DFT results

Q: What does MACE-MPA-0+D3(BJ) (machine-learned potential) give for a two-dimensional structure of InGaSSe (two monolayers stacked with a 180° twist, selenium above sulfur)?
A: The binding energy of the two layers is 0.194 J/m².

Q: What does DFT-LDA give for a sheet of HfS2 (two layers, turned 180°, S over S)?
A: The binding energy of the two layers is 0.101 J/m².

Task: estimate the DFT-LDA result for a two-dimensional structure of MoSeTe (parallel-stacked bilayer, Se on top of Te).
Answer: binding energy of the two layers 0.090 J/m²

Task: estimate the MACE-MPA-0+D3(BJ) (machine-learned potential) result for a two-dimensional structure of ScSbSe₂Te (2L, twist angle 0°, Te aligned over a subsurface Se atom).
Answer: binding energy of the two layers 0.501 J/m²

Task: estimate the PBE+D3(BJ) result for a two-dimensional structure of indium monoselenide (parallel-stacked bilayer, Se on top of In).
Answer: binding energy of the two layers 0.300 J/m²

Q: What does PBE+D3(BJ) give for a two-dimensional structure of ScBiSe₂Te (2L, twist angle 0°, Te aligned over a subsurface Se atom)?
A: The binding energy of the two layers is 0.381 J/m².

Task: estimate the PET-OMat-S+D3(BJ) (machine-learned potential) result for a two-dimensional structure of ScGaS₃ (scandium gallium sulfide) (parallel-stacked bilayer, S on top of Ga).
Answer: binding energy of the two layers 0.433 J/m²

Task: estimate the PET-MAD-S 1.6+D3(BJ) (machine-learned potential) result for a two-dimensional structure of ScSbTe₃ (2L, θ = 180°, Te atop Te).
Answer: binding energy of the two layers 0.237 J/m²

Task: estimate the r2SCAN meta-GGA result for a two-dimensional structure of BiSbSe₃ (two monolayers in the same orientation, selenium above selenium) (remark: doubtful: it includes the strain energy of another functional's geometry).
Answer: binding energy of the two layers -0.006 J/m²

Task: estimate the PET-OMat-S+D3(BJ) (machine-learned potential) result for a sheet of InS (two layers, turned 180°, S over a hollow).
Answer: binding energy of the two layers 0.281 J/m²

Task: estimate the DFT-LDA result for a two-dimensional structure of tin(IV) sulfide (bilayer, parallel stacking, S above subsurface S).
Answer: binding energy of the two layers 0.177 J/m²

Q: What does DFT-LDA give for a sheet of CdI2 (two layers, parallel, I over Cd)?
A: The binding energy of the two layers is 0.147 J/m².

Task: estimate the r2SCAN+D3(BJ)-ATM result for a two-dimensional structure of Y₂Te₂Se (two monolayers stacked with a 180° twist, tellurium above yttrium).
Answer: binding energy of the two layers 0.226 J/m²

Task: estimate the PET-OMAD-S+D3(BJ) (machine-learned potential) result for a two-dimensional structure of molybdenum(IV) sulfide (2L, θ = 180°, S atop S).
Answer: binding energy of the two layers 0.593 J/m²

Q: What does PET-OMat-S+D3(BJ) (machine-learned potential) give for a two-dimensional structure of GeSSe (two monolayers stacked with a 180° twist, sulfur above selenium)?
A: The binding energy of the two layers is 0.213 J/m².

Q: What does PBE+D3(BJ) give for a two-dimensional structure of molybdenum diselenide (two monolayers in the same orientation, selenium above selenium)?
A: The binding energy of the two layers is 0.349 J/m².

Task: estimate the rev-vdW-DF2 result for a two-dimensional structure of SnBiSbS₄ (parallel-stacked bilayer, S on top of Sb).
Answer: binding energy of the two layers 0.274 J/m²

Task: estimate the PBE+D3(BJ) result for a two-dimensional structure of gallium(II) sulfide (parallel-stacked bilayer with S in the hollow position).
Answer: binding energy of the two layers 0.279 J/m²

Q: What does SevenNet-l3i5+D3(BJ) (machine-learned potential) give for a two-dimensional structure of Sb₂Se₂Te (two monolayers stacked with a 180° twist, selenium above antimony)?
A: The binding energy of the two layers is 0.404 J/m².

Q: What does PBE+D3(BJ) give for a two-dimensional structure of WSeTe (double layer, 180° relative rotation, Te facing a hollow of the other layer)?
A: The binding energy of the two layers is 0.520 J/m².

Task: estimate the PBE+D3(BJ) result for a sheet of SnSSe (two layers, turned 180°, S over S).
Answer: binding energy of the two layers 0.317 J/m²

Q: What does vdW-DF give for a two-dimensional structure of WSSe (two monolayers stacked with a 180° twist, selenium above sulfur)?
A: The binding energy of the two layers is 0.250 J/m².

Task: estimate the PET-OMat-S+D3(BJ) (machine-learned potential) result for a two-dimensional structure of MoSTe (two monolayers stacked with a 180° twist, tellurium above molybdenum).
Answer: binding energy of the two layers 0.612 J/m²

Task: estimate the MACE-MPA-0+D3(BJ) (machine-learned potential) result for a sheet of WS2 (two layers, parallel, S over S).
Answer: binding energy of the two layers 0.336 J/m²

Task: estimate the DFT-LDA result for a sheet of GaSe (two layers, turned 180°, Se over Se).
Answer: binding energy of the two layers 0.066 J/m²

Task: estimate the PET-OMat-S+D3(BJ) (machine-learned potential) result for a sheet of PtS2 (two layers, parallel, S over Pt).
Answer: binding energy of the two layers 0.432 J/m²

Q: What does PBEsol+D3(BJ) give for a two-dimensional structure of In₂SeS (two monolayers stacked with a 180° twist, sulfur above indium)?
A: The binding energy of the two layers is 0.461 J/m².

Q: What does PBE+D3(BJ) give for a sheet of InGaSe2 (two layers, turned 180°, Se over Se)?
A: The binding energy of the two layers is 0.198 J/m².

Task: estimate the PBE+D3(BJ) result for a two-dimensional structure of platinum(IV) oxide (bilayer, 180° twist, O above subsurface O).
Answer: binding energy of the two layers 0.414 J/m²

Q: What does PET-OMat-S+D3(BJ) (machine-learned potential) give for a two-dimensional structure of SbNbC₂ (two monolayers stacked with a 180° twist, antimony above niobium)?
A: The binding energy of the two layers is 1.100 J/m².

Q: What does PBE+D3(BJ) give for a two-dimensional structure of BiSbTe₃ (bilayer, 180° twist, Te above subsurface Te)?
A: The binding energy of the two layers is 0.421 J/m².

Task: estimate the PBE+D3(BJ) result for a two-dimensional structure of indium monotelluride (2L, θ = 180°, Te atop Te).
Answer: binding energy of the two layers 0.177 J/m²